First-principles data

NaSnS$_{2}$ in R$\bar{3}$m by SevenNet-l3i5 (machine-learned potential) -> unit cell volume (hexagonal axes) 272.1 Å³, number of formula units Z 3, volume per atom 22.67 Å³
cubic strontium zirconium oxide in Pm$\bar{3}$m by WC -> volume of the conventional unit cell (Z = 1) 70.72 Å³